| formula | space group | method | result |
|---|---|---|---|
| monoclinic Mg4CrS5 | Cc | r²SCAN | volume of the unit cell 693.2 Å³; number of formula units Z 4 |
| Ge7C3 | Imm2 | HSE06 | volume of the unit cell (Z = 2) 315.0 Å³ |
| orthorhombic Mg2Ge2C2SeS | Fmm2 | r²SCAN | volume of the unit cell 555.8 Å³; number of formula units Z 4 |
| tetragonal CsLiBa2TiNb2O10 | P4/nmm | r²SCAN | volume of the unit cell (Z = 2) 469.9 Å³; volume per atom 13.82 Å³ |
| NiAs-type SnCu | - | r²SCAN+SOC | volume of the unit cell (4 atoms) 74.29 Å³; volume per atom 18.57 Å³ |
| rhombohedral AsSb3STe5 | R3m | rVV10 | volume of the unit cell (hexagonal axes) 938.7 Å³; number of atoms in the cell 30; volume per atom 31.29 Å³ |
| tetragonal TaZn | P4/nmm | r²SCAN+D3(BJ)+SOC | volume of the unit cell (4 atoms) 64.99 Å³ |
| Mg2CrAu | Fm-3m | r²SCAN | volume of the unit cell 281.0 Å³; number of formula units Z 4 |
| monoclinic WMoS4 | Pm | PBE+D3(BJ) | volume of the unit cell 103.6 Å³; number of formula units Z 1 |
| triclinic CsHSO4·H2O | P1 | r²SCAN+rVV10 | volume of the unit cell 141.0 Å³; number of formula units Z 1; volume per atom 14.10 Å³ |
| B1 BaS | - | LDA | volume of the unit cell (Z = 4) 248.3 Å³ |
| NbSi4C5 | P3m1 | GFN1-xTB (tight binding) | volume of the unit cell (Z = 1) 118.0 Å³; volume per atom 11.80 Å³ |
| tetragonal CsRbBr2 | P4/mmm | SevenNet-l3i5 (machine-learned potential) | volume of the unit cell (4 atoms) 159.2 Å³; volume per atom 39.79 Å³ |
| anti-K2NiF4-type Sr4Sb2O | - | r²SCAN+rVV10 | volume of the unit cell (Z = 2) 422.8 Å³; volume per atom 30.20 Å³ |
| alpha-quartz SiO2 | P3121 | PBE | volume of the unit cell (Z = 3) 120.3 Å³ |
| tetragonal In4AsSb3 | I-42m | HSE06 | volume of the unit cell 531.6 Å³; number of atoms in the cell 16; volume per atom 33.22 Å³ |